Calculated properties

compound	space group	system	functional	electronic specific heat coefficient [mJ/(mol K²)]	lab value
Al1 Co2 Si1	Immm, orthorhombic	-	PBEsol+DMFT	21.960	-
Hf2 Ru1 Ta1	P4/mmm, tetragonal	-	PBEsol+DMFT	8.900	-
C2 Cr2 Hf1	R-3m, rhombohedral	using the HfW2C2 cell parameters	PBEsol+DMFT	39.045	-
PdInSn	R3m	on the lattice of AgInSn	PBEsol+DMFT	2.952	-
Co1 Ga5 Rh4	P4/mmm, tetragonal	(110) surface, t_film = 4.2 Å	PBEsol+DMFT	36.99	-
Mn3Ge	P63/mmc	at 8 GPa	PBEsol+DMFT	61.92	Mn3Ge (phase not stated) at ambient pressure: Sommerfeld coefficient = 22.48 mJ/(mol K²) (single crystal, fit over 2-15 K, low-temperature specific heat)
Al1 Mn3 Nb2	P6_3/mmc, hexagonal	-	PBEsol+DMFT	41.838	-
Mo1 Ta2 W9	P-3m1, trigonal	(10-10) surface, t_film = 3.9 Å	PBEsol+DMFT	20.12	-
Ir1 Pd2 Zn1	I4/mmm, tetragonal	-	PBEsol+DMFT	11.296	-
Fe4 Mo1 V5	P4/mmm, tetragonal	-	PBEsol+DMFT	62.82	-
Hf2 Se4 Te2 V1	Cm, monoclinic	-	PBEsol+DMFT	47.061	-
MoPtNi2	I-4m2	(100) surface, 7.3 Å film	PBEsol+DMFT	9.604	-